Computed values

ordered Cd0.5Zn0.5Se (space group P3m1, no. 156); r2SCAN+rVV10; calculated Kane energy parameter of the lowest vertical band-to-band transition: 4.47 eV; calculated energy of the absorption threshold above the fundamental gap: 0.17 eV
InCuBaSe3 (space group Cmcm, no. 63), gap: HSE06, wavelength: 589, thickness: 500; DFT (r2SCAN); calculated Kane energy parameter of the lowest vertical band-to-band transition: 0.36 eV
ReIrAs2Te2 (space group P21, no. 4), gap: HSE06, wavelength: 589, thickness: 500; r2SCAN+rVV10; calculated Kane energy parameter of the lowest vertical band-to-band transition: 0.08 eV
Na2CsAs (space group Fm-3m, no. 225); DFT (r2SCAN); calculated Kane energy parameter of the lowest vertical band-to-band transition: 7.73 eV
LiYSe2 (space group Cm); r2SCAN+rVV10; calculated Kane energy parameter of the lowest vertical band-to-band transition: 0.00 eV
Al6Mg6As8S15 (space group P2/m, no. 10), gap: HSE06, wavelength: 589, thickness: 500; r2SCAN+rVV10; calculated Kane energy parameter of the lowest vertical band-to-band transition: 2.95 eV
LiSbS2 (space group C2/c, no. 15); r2SCAN+rVV10; calculated Kane energy parameter of the lowest vertical band-to-band transition: 0.00 eV
Ca2P2S6 (space group P21/c); DFT (r2SCAN); calculated Kane energy parameter of the lowest vertical band-to-band transition: 0.23 eV
Li4SiS4 (space group Pnma, no. 62); DFT (r2SCAN); calculated Kane energy parameter of the lowest vertical band-to-band transition: 0.00 eV
TiMgF6 (space group R-3, no. 148); DFT (r2SCAN); calculated Kane energy parameter of the lowest vertical band-to-band transition: 0.00 eV
Zn2GeS4 (space group I-4, no. 82); DFT (r2SCAN); calculated Kane energy parameter of the lowest vertical band-to-band transition: 3.96 eV
Tl2SiSe3 (space group P-1); r2SCAN+rVV10; calculated Kane energy parameter of the lowest vertical band-to-band transition: 0.17 eV; calculated energy of the absorption threshold above the fundamental gap: 0.36 eV